Simulation summary

r2SCAN with HSE06 band edges run on Ca3Ga2N4 [C2/c], interstitial gallium (Ga_i), in the growth that favours it most finished: E_f(q = -3, E_F = E_VBM) = 12.88 eV
r2SCAN with HSE06 band edges run on Bi12SnO20 [I23], bismuth on the tin site (Bi_Sn), in the growth that favours it most finished: E_f(q = -1, E_F = E_VBM) = 2.04 eV
r2SCAN+rVV10 with HSE06 band edges run on chalcopyrite InAlAs2 [I-42d], arsenic monovacancy (V_As), in the growth that favours it most (remark: further charges may be stable) finished: E_f(q = -3, E_F = E_VBM) = 7.43 eV
r2SCAN+rVV10 with HSE06 band edges run on I-copper tungsten sulfide, sulfur monovacancy (V_S), in the growth that favours it most finished: E_f(q = +1, E_F = E_VBM) = 2.61 eV, E_f(q = 0, E_F = E_VBM) = 3.01 eV, E_f(q = -1, E_F = E_VBM) = 5.29 eV, E_f(q = -2, E_F = E_VBM) = 8.53 eV
r2SCAN+rVV10 with HSE06 band edges run on Ba3SnP3 [P21/c], barium monovacancy (V_Ba), site 4e at 0.23 0.57 0.2, in the growth that favours it most (remark: further charges may be stable) finished: E_f(q = -2, E_F = E_VBM) = 2.16 eV, E_f(q = -3, E_F = E_VBM) = 3.90 eV, E_f(q = -4, E_F = E_VBM) = 5.78 eV
r2SCAN with HSE06 band edges run on Cu4Zr7S16 [R3m], V on Zr's site, site 9b at 0.16 0.84 0.39, in the growth that favours it most finished: E_f(q = +1, E_F = E_VBM) = 0.84 eV, E_f(q = 0, E_F = E_VBM) = 1.19 eV, E_f(q = -1, E_F = E_VBM) = 1.89 eV
r2SCAN+rVV10 with HSE06 band edges run on Bi4SnS7 [P-3m1], sulfur monovacancy (V_S), site 2d at 1/3 2/3 0.92, in the growth that favours it most (remark: further charges may be stable) finished: E_f(q = +2, E_F = E_VBM) = -1.10 eV, E_f(q = +1, E_F = E_VBM) = -0.03 eV, E_f(q = 0, E_F = E_VBM) = 1.04 eV
r2SCAN with HSE06 band edges run on BiCoSe [P213], cobalt monovacancy (V_Co), in the growth that favours it most (remark: further charges may be stable) finished: E_f(q = -3, E_F = E_VBM) = 3.23 eV
r2SCAN with HSE06 band edges run on tin(IV) sulfite (Sn(SO3)2) [P21/c], interstitial oxygen (O_i), in the growth that favours it most (remark: further charges may be stable) finished: E_f(q = 0, E_F = E_VBM) = 0.05 eV
r2SCAN with HSE06 band edges run on lanthanum oxyorthosilicate (La2SiO5) [P21/c], oxygen monovacancy (V_O), site 4e at 0.11 0.13 0.95, in the growth that favours it most (remark: further charges may be stable) finished: E_f(q = +2, E_F = E_VBM) = -6.28 eV, E_f(q = +1, E_F = E_VBM) = -2.66 eV, E_f(q = 0, E_F = E_VBM) = 2.20 eV, E_f(q = -1, E_F = E_VBM) = 7.73 eV
r2SCAN with HSE06 band edges run on ilmenite-type zinc metastannate, tin monovacancy (V_Sn), in the growth that favours it most (remark: further charges may be stable) finished: E_f(q = +1, E_F = E_VBM) = 4.49 eV, E_f(q = 0, E_F = E_VBM) = 6.26 eV, E_f(q = -1, E_F = E_VBM) = 8.60 eV, E_f(q = -2, E_F = E_VBM) = 10.62 eV, E_f(q = -3, E_F = E_VBM) = 13.01 eV, E_f(q = -4, E_F = E_VBM) = 15.69 eV
r2SCAN with HSE06 band edges run on α-GaPO4 [P3121], O vacancy, site 6c at 0.09 0.68 0.27, in the growth that favours it most (remark: further charges may be stable) finished: E_f(q = +2, E_F = E_VBM) = -4.10 eV, E_f(q = 0, E_F = E_VBM) = 0.94 eV
r2SCAN+rVV10 with HSE06 band edges run on Ca2Bi2Se5 [P-3m1], interstitial selenium (Se_i), in the growth that favours it most finished: E_f(q = +2, E_F = E_VBM) = 0.71 eV, E_f(q = +1, E_F = E_VBM) = 1.32 eV, E_f(q = 0, E_F = E_VBM) = 1.50 eV, E_f(q = -1, E_F = E_VBM) = 3.55 eV, E_f(q = -2, E_F = E_VBM) = 4.52 eV
r2SCAN+rVV10 with HSE06 band edges run on La3SbS6 [Cmc21], antimony on the sulfur site (Sb_S), site 8b at 0.16 0.24 0.78, in the growth that favours it most (remark: further charges may be stable) finished: E_f(q = 0, E_F = E_VBM) = 1.92 eV, E_f(q = -1, E_F = E_VBM) = 2.92 eV
r2SCAN with HSE06 band edges run on schafarzikite-type zinc antimonite, nitrogen substituting for oxygen (N_O), site 8g at 0.18 0.68 0.25, in the growth that favours it most finished: E_f(q = +3, E_F = E_VBM) = 1.43 eV, E_f(q = +2, E_F = E_VBM) = 1.76 eV, E_f(q = 0, E_F = E_VBM) = 2.95 eV, E_f(q = -1, E_F = E_VBM) = 4.22 eV
r2SCAN with HSE06 band edges run on Sr3Mg2Cu2As4 [P-3m1], strontium on the magnesium site (Sr_Mg), in the growth that favours it most finished: E_f(q = 0, E_F = E_VBM) = 1.39 eV